First-principles data

Calculations on theta-alumina with DFT (r2SCAN) yield a calculated density of 3.62 g/cc, an energy above the convex hull of competing phases of 21 meV atom⁻¹ and a cohesive energy (E_coh) of 6.43 eV per atom. Experimentally, it has a density of 3600 kg/m³ (θ, approximate value). Experimentally, Al2O3 (phase not stated) has a cohesive energy of 3076 kJ/mol, or 6.3761 eV per atom (298 K, standard enthalpy of atomisation).

With TM, we obtain for cubic FrKGaAgCl₆ (F4̄3m) a computed band gap of 1.12 eV.

Calculations on monoclinic Ba₂PdAg (P2₁/m) with DFT (r2SCAN) yield an E_form of -0.43 eV per atom.

Calculations on Mn2N (P-31m) (spins up-up-down) with hybrid DFT (HSE06) yield a computed band gap of 0.00 eV.

Calculations on the (201̄) facet of monoclinic Ag₂In₂Te₃S (C2) (Ag termination above S, from the bulk band edges) with r²SCAN+rVV10 yield an E_vac − E_CBM of 4.83 eV.

With r²SCAN with HSE06 band edges, we obtain for Mg on Al's site in InAl3P4 (P-43m) (in the growth that favours it most) (remark: further charges may be stable) an E_f(q = -1, EF = E_VBM) of 1.68 eV.

Calculations on the (0001) facet of trigonal Ni₁₁Au₆Si (P3̄) (slab: large) with RPBE yield a ΔE_O (RPBE) of 2.74 eV, a DFT-RPBE OOH adsorption energy of 4.54 eV and a RPBE adsorption energy difference ΔE_O − ΔE_OOH of -1.79 eV.

With hybrid DFT (HSE06), we obtain for tetragonal Sr₅Bi₂OTe (P4/mmm) a volume of 33.4 Å^3/atom.

Calculations on La3AlTe6 (Cmc21) with r²SCAN+rVV10 (remark: without LO-TO splitting) yield a highest-frequency Γ mode without LO–TO splitting of 322 cm⁻¹.

With DFT (r2SCAN), we obtain for hexagonal Nb₄AuSnB₂ (P6̄m2) an interband contribution to ε2 at 3 eV of 20 and an interband contribution to ε2 at 5 eV of 13.

Calculations on trigonal Ta₂WSi₃C₆ (P3m1) with DFT-PBEsol yield a reflectivity at 589 nm of 30.20 %, a n at 589 nm of 2.712, a n at 193 nm of 2.554 and an extinction coefficient κ (λ = 193 nm) of 2.122.

With DFT (r2SCAN), we obtain for orthorhombic Ti₃Pd₄Au (Pmma) a net spin moment of 0.00 μB per atom.